BaSnO2 in P21/c, no. 14, negative charge carriers (e⁻) by HSE06 with spin–orbit coupling => peak τ-scaled power factor σS²/τ at 300 K under the constraint abs(S) ≥ 100 μV K⁻¹ 4.1 ×10¹⁰ W/(m K² s)
Cr5Ge3 in I4/mcm, no. 140 by PBE => mean atomic volume 13.1 Å3/atom